{"compound": "RbNaZnS₂ (100) surface", "space_group": "C2/c", "system": "10.1 Å thick", "method": "HISS+SOC", "computed band-gap energy [eV]": 2.91}
{"compound": "Cu₃Cr(PO₄)₄", "space_group": "Pm", "method": "r2SCAN+U", "magnetic moment [μB per atom]": 0.12}
{"compound": "wurtzite-kesterite Ag₂ZnSiS₄", "method": "DFT-r2SCAN", "refractive index for polarisation parallel to the b-axis": 2.377, "refractive index with the optical electric field at polar angle 5° from the z-axis and azimuthal angle 180° from the x-axis": 2.412, "refractive index with the optical electric field at polar angle 85° from the z-axis and azimuthal angle 0° from the x-axis": 2.443}
{"compound": "Sr₂PdIn₇", "space_group": "P4̄m2", "method": "DFT-r2SCAN", "atomic volume [Å3/atom]": 27.4}
{"compound": "Na₃PaO₄", "space_group": "Fmmm", "method": "DFT-r2SCAN", "minimum Pa–O interatomic distance [Å]": 2.04, "minimum Na–O interatomic distance [Å]": 2.38}
{"compound": "Cu₂PtF₆", "space_group": "C2/c", "method": "r2SCAN+U+rVV10", "enthalpy of formation [eV atom⁻¹]": -1.57}
{"compound": "ZrTiSe4", "space_group": "P2/m", "method": "r2SCAN+rVV10", "C11 [GPa]": 122, "C12 [GPa]": 26.7, "C13 [GPa]": 10.4, "C22 [GPa]": 122, "C23 [GPa]": 10.4, "C33 [GPa]": 39.8}
{"compound": "ScAlSi", "space_group": "Cmcm", "method": "PET-OMat-S (machine-learned potential)", "atomic volume [Å3/atom]": 17.4}
{"compound": "MgIrCuGa", "space_group": "F4̄3m", "method": "DFT-r2SCAN", "5d-projected electron count per Ir site in the occupied bands": 8.4, "occupied Ir 5d band centre relative to EF [eV]": -2.82, "3d-projected electron count per Cu site in the occupied bands": 9.8, "occupied Cu 3d band centre relative to EF [eV]": -3.50, "4s-projected electron count per Ga site in the occupied bands": 1.3, "occupied Ga 4s band centre relative to EF [eV]": -7.73}
{"compound": "NiPS₄", "space_group": "C2/m", "method": "r2SCAN+rVV10", "C44 [GPa]": 59.5, "C55 [GPa]": 36.8, "C66 [GPa]": 19.3, "C15 [GPa]": -11.7, "C25 [GPa]": -14.1, "C35 [GPa]": -55.6}
{"compound": "Hg₂P₃Cl", "space_group": "C2/c", "method": "DFT-HSE06", "optical permittivity ε_opt": 9.02, "index of refraction": 3.00, "linear birefringence": 0.214, "reflectance R (hν < Eg)": 0.250, "electronic contribution to the polarizability [Å³ per formula unit]": 23.3}
{"compound": "TaRuRh₂", "space_group": "P4/mmm", "method": "HISS", "atomic volume [Å3/atom]": 14.1}
{"compound": "yttrium hexaboride (YB₆)", "space_group": "Pm3̄m", "method": "DFT-PBEsol", "atomic volume [Å3/atom]": 9.7}
{"compound": "cubic SrTiO3", "space_group": "Pm-3m", "system": "Ni on Sr's site", "method": "DFT-HSE06", "remark": "The perfect crystal gains by a distortion that a defect or a carrier set off in another calculation, so it is probably unstable at 0 K, and these numbers are for the undistorted form", "zero-phonon energy for electron capture at a centre of charge +1 [eV]": 2.20, "E_rel (e⁻ capture at q = +1) [eV]": 1.91}
{"compound": "Al₄₂.₈₆N₁₄.₂₉O₄₂.₈₆ glass", "system": "Ti_Al, mean value for the sites sampled", "method": "DFT-HSE06", "remark": "this method missed its lab check in oxides; a learned potential made the glass; only 2 of 6 sites gave a value", "Et − EV, vertical transition 0 → -1 [eV]": 5.34, "vertical transition level (0 → -1), depth below the conduction band minimum [eV]": -0.70}
{"compound": "AgIn3Sb2Te2", "space_group": "P-4m2", "method": "r2SCAN+rVV10", "blueshift of the highest-frequency Raman-active mode under 1% linear compression [1/cm]": 6.29}
{"compound": "YbPS₄", "space_group": "I4₁/acd", "method": "DFT-r2SCAN", "spacing between the uppermost valence band and the next one of like spin [eV]": 0.00}
{"compound": "ordered Sn₀.₂₅Ge₀.₂₅Si₀.₅", "space_group": "I4̄2d", "system": "electrons", "method": "HSE06 with spin–orbit coupling", "largest ratio of power factor to scattering time at 300 K with a thermopower of at least 100 μV/K in magnitude [×10¹⁰ W/(m K² s)]": 15, "largest ratio of power factor to scattering time at 600 K with a thermopower of at least 100 μV/K in magnitude [×10¹⁰ W/(m K² s)]": 71}
{"compound": "BaOs₂Si₂ (001) surface", "space_group": "Pnma", "method": "DFT-r2SCAN", "surface energy γ [J m-2]": 1.03}
{"compound": "C12H6O4S2", "space_group": "P21/c", "method": "r2SCAN+rVV10", "electron m* at 2° relative to the c axis [m_e]": 0.82, "electron mass parallel to the b-axis [m_e]": 1.4, "effective mass of conduction electrons along a direction inclined 2° to the reciprocal lattice vector a* [m_e]": 29}
{"compound": "BiTh2N2", "space_group": "I4/mmm", "method": "DFT-r2SCAN", "6s-projected electron count per Bi site in the occupied bands": 1.8, "occupied Bi 6s band centre relative to EF [eV]": -10.27, "6p-projected electron count per Bi site in the occupied bands": 3.6, "occupied Bi 6p band centre relative to EF [eV]": -1.55, "6d-projected electron count per Th site in the occupied bands": 1.9, "occupied Th 6d band centre relative to EF [eV]": -3.17}
{"compound": "C₅H₅BF₃NO", "space_group": "P1̄", "method": "r2SCAN+rVV10", "bulk modulus B [GPa]": 14}
{"compound": "TaW₂S₆", "space_group": "Cm", "method": "GAM", "N(E) within ~0.2 eV of EF [states/eV per atom]": 0.305}
{"compound": "LuCoAl", "space_group": "Pnma", "method": "DFT-r2SCAN", "enthalpy of formation [eV atom⁻¹]": -0.39}
{"compound": "MoCoP", "space_group": "P-62m", "method": "DFT-r2SCAN", "shear modulus [GPa]": 141, "Young's modulus [GPa]": 359, "Poisson's ratio ν": 0.28, "mass density [g cm⁻³]": 8.60, "bulk modulus [GPa]": 268, "universal anisotropy factor AU": 0.02}
{"compound": "BaZrV2O8", "space_group": "P-3m1", "system": "(10-12) surface, ending in O over O, from the bulk band edges", "method": "DFT-r2SCAN", "valence band maximum below the vacuum level [eV]": 7.64}
{"compound": "Zr3N4", "space_group": "Pnma", "method": "phonons at Γ and the response to a field (r2SCAN)", "relative permittivity εr (static, AMSET input)": 57.0, "ħω_po [meV]": 70}
{"compound": "amorphous Al35B27Si26Y12 oxide", "method": "r2SCAN+rVV10", "remark": "a learned potential made the glass", "ρ [g cm⁻³]": 2.860, "Young's modulus [GPa]": 79.3, "average cation coordination": 4.16, "mean bond length ⟨d⟩ [Å]": 1.766, "formation energy per atom (E_form) [eV atom⁻¹]": -3.03}
{"compound": "LiSr2Ge3", "space_group": "Fmmm", "system": "electrons", "method": "r2SCAN with spin–orbit coupling", "remark": "The undoped crystal's own electrons and holes change the coefficient by 10 μV/K or more up to 10²¹ per cm³ at 300 K, up to 10²¹ at 600 K and up to 10²¹ at 900 K, and the second set's often at heavier doping and lower temperature too. Those values hang on the overlap, and on giving electrons and holes the same relaxation time. r2SCAN can close a real gap. HSE06 gives these bands no gap", "thermoelectric power (TEP) at 900 K with doping of 1e+18 per cubic centimetre [uV/K]": -28, "thermoelectric power (TEP) at 900 K with doping of 1e+19 per cubic centimetre [uV/K]": -29, "thermoelectric power (TEP) at 900 K with doping of 1e+20 per cubic centimetre [uV/K]": -32, "thermoelectric power (TEP) at 900 K with doping of 1e+21 per cubic centimetre [uV/K]": -54}
{"compound": "Ca₂HfZrN₄", "space_group": "P2/m", "method": "DFT-r2SCAN", "minimum Hf–N interatomic distance [Å]": 2.24, "minimum Zr–N interatomic distance [Å]": 2.25, "minimum Ca–N interatomic distance [Å]": 2.48}
{"compound": "CdTi₂S₄", "space_group": "Fd3̄m", "method": "DFT-r2SCAN", "bulk modulus B [GPa]": 83}
{"compound": "SrGa₂Ge₂O₈", "space_group": "P2₁/c", "system": "V_Ga, 4e site at (0.43, 0.08, 0.73), most favorable growth conditions for the defect", "method": "r2SCAN with HSE06 band edges", "remark": "further charges may be stable", "defect formation energy with EF halfway between the VBM and CBM [eV]": 5.37}